DFT results

Formula  Space group  Theory  Remark  Result
LuZrF7  P2_12_12, #18  r²SCAN  -  total magnetic moment per formula unit 0.00 μB
Ba2CrF6  P-1, #2  r2SCAN+U  -  net magnetic moment 0.00 μB per formula unit
ScCo3P2  C2/m, #12  r²SCAN  the magnetic order is undecided  magnetic moment 0.09 μB/formula unit
SrSi7N10  Pc, #7  r²SCAN  -  magnetic moment per formula unit 0.00 μB
BeSiTe3  C2/m, #12  r2SCAN+rVV10  -  magnetic moment 0.00 μB per formula unit
Pu4O4I3Cl  I4mm, #107  GGA-PBEsol  another spin order may be lower  total magnetic moment per formula unit 20.00 μB
CoPd2Ni  R3m, #160  DFT-LDA  another spin order may be lower  magnetic moment per formula unit 3.17 μB
W2Ge  P4/mmm, #123  r²SCAN  -  magnetic moment 0.00 μB/formula unit
GeMoTe3  R-3  r²SCAN  another spin order may be lower  magnetic moment per formula unit 2.96 μB
tetragonal molybdenum dioxide  -  GGA-PBE  -  magnetic moment 2.00 μB/formula unit
Rb2LiScF6  Fm-3m  r²SCAN  -  net magnetic moment 0.00 μB per formula unit
HfTiVSe6  Cm, #8  vdW-DF-cx  another spin order may be lower  total magnetic moment 1.20 μB per formula unit
SbNiO3  R3  r²SCAN  -  net magnetic moment per formula unit 0.00 μB
Ba4Mo3O10  P21  HSE  -  total magnetic moment 0.00 μB/formula unit
BaV2PbO6  P4/mmm, #123  r²SCAN  another spin order may be lower  net moment 2.0 μB/formula unit
CoPtCu2  Cmmm, #65  GGA-PBE  another spin order may be lower  net magnetic moment 2.06 μB/formula unit